Within optB86b-vdW, Zr2HIBr5 (space group Cm) is found to have a magnetic moment of 1.00 μB/formula unit.
SnTiTl4O6 (space group Pmn21, no. 31) was studied in r2SCAN+U, where its magnetic moment equals 0.00 μB/formula unit.
AcBi2O4I (space group P4/mmm) was studied in r2SCAN+D4, where its magnetic moment equals 0.00 μB/formula unit.
Within DFT (PBEsol), Rh4FeCrGe2 (space group R-3m, no. 166) (remark: another spin order may be lower) is found to have a magnetic moment of 7.67 μB/formula unit.
V4TaS8 (space group Cm, no. 8) was studied in r2SCAN meta-GGA, where its magnetic moment equals 0.00 μB/formula unit.
SnVSe4 (space group P-3m1, no. 164) was studied in PBE+D3(BJ) (remark: another spin order may be lower), where its magnetic moment equals 1.14 μB/formula unit.
SnCo2Fe8Si (space group I4/mmm, no. 139) was studied in HSE06 hybrid DFT (remark: another spin order may be lower), where its magnetic moment equals 26.86 μB/formula unit.
Within r2SCAN+rVV10, C5H3CuN5O2 (space group C2/c, no. 15) is found to have a magnetic moment of 0.00 μB/formula unit.
TiNbC2 (space group R-3m) was studied in DFT (PBE), where its magnetic moment equals 0.00 μB/formula unit.
Within r2SCAN meta-GGA, Mo3NiC4 (space group Immm) is found to have a magnetic moment of 0.00 μB/formula unit.
Within r2SCAN meta-GGA, Cu3SrO4 (space group Pm-3n, no. 223) is found to have a magnetic moment of 0.00 μB/formula unit.
V2SrBa2O7 (space group I4/mmm, no. 139) was studied in PBE+U, where its magnetic moment equals 0.00 μB/formula unit.